Ba8N2S in C2/m, #12 by r2SCAN+rVV10 → mean atomic volume 51.6 Å^3/atom
hafnium indium antimonide (Hf6In5Sb) in Cmmm, #65, (010) surface plane, slab thickness = 6.6 Å by AM05 → calculated band gap 0.00 eV
VSbO5 in C2/c, #15 by HSE06 → calculated band gap 3.50 eV
Y6FeAs2 in P-62m by HSE06 → calculated band gap 0.00 eV